Computed values

| Compound | Symmetry | Method | Result |
|---|---|---|---|
| B19 AuTi martensite | - | PET-OMat-S (machine-learned potential) | unit cell volume (4 atoms) 68.45 Å³ |
| NaLi3Ce2Se6 | C2/m | r2SCAN meta-GGA | unit cell volume 572.2 Å³; number of formula units Z 2 |
| SnO2 | Pbca | r2SCAN meta-GGA | unit cell volume 304.6 Å³; number of atoms in the cell 24 |
| Pt2Fe7 | P-31m | PET-OMat-S (machine-learned potential) | unit cell volume 117.4 Å³; number of formula units Z 1 |
| Al3NSb2 | I-4m2 | DFT (PBEsol) | unit cell volume 249.8 Å³; number of formula units Z 2 |
| HfCoNiSi2 | P42/mmc | DFT (PBEsol) | unit cell volume 131.0 Å³; number of atoms in the cell 10 |
| GeSi2C3 | Imm2 | PET-OMAD-S (machine-learned potential) | unit cell volume 133.5 Å³; number of formula units Z 2 |
| Mg2Cd2TeSe3 | R3m | PET-OMat-S (machine-learned potential) | unit cell volume (hexagonal axes, 24 atoms) 723.1 Å³; volume per atom 30.13 Å³ |
| Ti2Se5S | Pm | GFN1-xTB (tight binding) | unit cell volume 143.9 Å³; number of atoms in the cell 8; volume per atom 17.99 Å³ |
| Mg2GaAlIn2O8 | Pm | SevenNet-0 (machine-learned potential) | unit cell volume 165.1 Å³; number of formula units Z 1 |
| CuZrF6 | C2/m | CHGNet 0.3.0+D3(BJ) (machine-learned potential) | unit cell volume 253.0 Å³; number of formula units Z 2 |
| In3Ga2AlN6 | Cm | PET-MAD-S 1.6 (machine-learned potential) | unit cell volume 316.5 Å³; number of formula units Z 2 |
| Zn4NiLa | P-6m2 | r2SCAN meta-GGA | unit cell volume (6 atoms) 101.6 Å³ |
| Y3InAg2 | P-3m1 | DFT-LDA | unit cell volume 137.4 Å³; number of formula units Z 1 |
| ScVSi2 | Pmn21 | DFT (PBE) | unit cell volume (Z = 2) 124.0 Å³ |
| stannite CdCu2SiTe4 | I-42m | HSEsol | unit cell volume (Z = 2) 436.0 Å³ |
| Sr2C3 | Pnnm | r2SCAN meta-GGA | unit cell volume 173.0 Å³; number of formula units Z 2 |
| TaCuGe | I4/mmm | HSE06 hybrid DFT | unit cell volume (Z = 4) 176.2 Å³; volume per atom 14.68 Å³ |
| Cd3Mg2Se3Te2 | R3m | SevenNet-0 (machine-learned potential) | unit cell volume (hexagonal axes, 30 atoms) 937.2 Å³ |
| Ge7Si | Cm | GFN1-xTB (tight binding) | unit cell volume 384.8 Å³; number of atoms in the cell 16 |
| In2Zr3Hf | P-3m1 | DFT-LDA | unit cell volume 125.4 Å³; number of formula units Z 1; volume per atom 20.90 Å³ |
| Al2Ga2P3As | P3m1 | DFT-LDA | unit cell volume (8 atoms) 163.9 Å³; volume per atom 20.49 Å³ |
| LiKO | Cmce | MACE-MPA-0+D3(BJ) (machine-learned potential) | unit cell volume 345.7 Å³; number of atoms in the cell 24 |
| BaSnSb2S6 | C2/c | r²SCAN+rVV10 | unit cell volume (40 atoms) 1081 Å³ |